Calculated properties

Within DFT (r2SCAN), pyrochlore Tm2Ru2O7 is found to have an isochoric molar heat capacity at 50 K of 34 J/(mol K), an isochoric molar heat capacity at 100 K of 86 J/(mol K), an isochoric molar heat capacity at 200 K of 167 J/(mol K), an isochoric molar heat capacity at 298 K of 211 J/(mol K), an isochoric molar heat capacity at 600 K of 255 J/(mol K) and an isochoric molar heat capacity at 1000 K of 267 J/(mol K).
ZnGa3 (P4/mmm) was studied in DFT (r2SCAN), where its energy above the ground-state hull equals 122 meV per atom, its crystal binding energy relative to isolated atoms equals 2.38 eV atom⁻¹, its DOS at E_F equals 0.33 per eV per atom, its bare Sommerfeld coefficient equals 3.08 mJ/(mol K²) and its density equals 6.76 g/cm³.
Within r2SCAN+U, Ti3V2O9 (C2/c, #15) is found to have a vib. entropy (50 K) of 6 J/(mol K), a vib. entropy (100 K) of 36 J/(mol K), a vib. entropy (200 K) of 129 J/(mol K), a vib. entropy (298 K) of 221 J/(mol K), a vib. entropy (600 K) of 427 J/(mol K) and a vib. entropy (1000 K) of 596 J/(mol K).
Within PBEsol+DMFT, DyFeSi (P4/nmm, #129) is found to have a coefficient of the T-linear term in the electronic heat capacity of 8.925 mJ/(mol K²).
La2MgPd3Sb4 (P-4m2, #115) was studied in DFT (r2SCAN), where its energy above the ground-state hull equals 75 meV per atom, its crystal binding energy relative to isolated atoms equals 4.12 eV atom⁻¹, its DOS at E_F equals 0.28 per eV per atom, its bare Sommerfeld coefficient equals 6.7 mJ/(mol K²), its density equals 7.76 g/cm³ and its formation energy with SOC equals -0.906 eV atom⁻¹.
Within DFT (r2SCAN), L10 FePd is found to have a V(300 K) of 13.89 Å³ per atom, a density at 300 K of 9.70 g/cm³, a static bulk modulus of 177 GPa, a bulk modulus (0 K) of 173 GPa, a bulk modulus (300 K) of 167 GPa and a Cp at 300 K of 49.8 J/(mol K).
LaIrNi2(11-20) (R3m, #160) (4.2 Å film) was studied in PBEsol+DMFT, where its coefficient of the T-linear term in the electronic heat capacity equals 20.984 mJ/(mol K²).
InVO2 (C2/m, #12) was studied in r2SCAN+U, where its energy above the ground-state hull equals 47 meV per atom, its DOS at E_F equals 0.06 per eV per atom, its bare Sommerfeld coefficient equals 0.52 mJ/(mol K²) and its density equals 6.32 g/cm³.
Within DFT (r2SCAN), LaScZn4 (P6/mmm, #191) is found to have an energy above the ground-state hull of 0.0 meV per atom, a crystal binding energy relative to isolated atoms of 2.72 eV atom⁻¹, a DOS at E_F of 0.61 per eV per atom, a bare Sommerfeld coefficient of 8.64 mJ/(mol K²) and a density of 6.12 g/cm³.
Within DFT (r2SCAN), LiBa2Fe2N3 (C2/c) is found to have a vib. entropy (50 K) of 21.6 J/(mol K), a vib. entropy (100 K) of 65.6 J/(mol K), a vib. entropy (200 K) of 144.8 J/(mol K), a vib. entropy (298 K) of 205.6 J/(mol K), a vib. entropy (600 K) of 330.4 J/(mol K) and a vib. entropy (1000 K) of 428.8 J/(mol K).
IrCo5Ni (I4mm, #107) was studied in PBEsol+DMFT, where its coefficient of the T-linear term in the electronic heat capacity equals 79.52 mJ/(mol K²).
MoPd3 (Pmmn) was studied in PBEsol+DMFT, where its coefficient of the T-linear term in the electronic heat capacity equals 7.908 mJ/(mol K²).